First-principles data

EAM (force field) predicts that Al2Ni (space group #12) has a unit cell volume of 160.1 Å³ and a number of formula units Z of 4.
PBEsol predicts that cubic Laves phase Al2La has a unit cell volume (Z = 8) of 523.3 Å³.
MACE-MPA-0 (machine-learned potential) gives Ni2SrAs2 (space group #139) a unit cell volume (Z = 2) of 179.5 Å³ and a volume per atom of 17.95 Å³.
r²SCAN+D3(BJ) predicts that MoTi3S2Se6 (space group #25) has a unit cell volume (Z = 1) of 250.4 Å³.
PBE0 predicts that BaSrCa4P4 (space group C2/m) has a unit cell volume of 594.9 Å³, a number of atoms in the cell of 20 and a volume per atom of 29.75 Å³.
r2SCAN gives Ti3S4 (space group #65) a unit cell volume (14 atoms) of 239.5 Å³.
PBE predicts that Ta (space group Fm-3m) has a unit cell volume (4 atoms) of 75.02 Å³ and a volume per atom of 18.75 Å³.
rVV10 predicts that cubic TaC has a unit cell volume of 91.78 Å³ and a number of formula units Z of 4.